DFT results

With r²SCAN with HSE06's shift, we obtain for amorphous Sb₄₃Te₅₇ (remark: a learned potential made the glass) a refractive index at 1550 nm of 4.995.
Calculations on BaBi₂O₆ (space group P-31m, No. 162) with an optimally tuned hybrid with spin-orbit coupling yield a calculated band gap of 3.42 eV. In experiments on it, the optical gap is 1.93 eV (diffuse reflectance).
Calculations on the Cu vacancy in CuAl₃P₂Se₂ (space group P-4m2, No. 115) (growth conditions giving the lowest defect formation energy) with r²SCAN with HSE06 band edges yield a formation energy with Fermi level at valence band top (charge 0) of 0.85 eV and a formation energy with Fermi level at valence band top (charge -1) of 1.03 eV.
Calculations on MgTiPt₂ (space group P4/mmm, No. 123) with r2SCAN meta-GGA yield a bulk modulus of 162 GPa.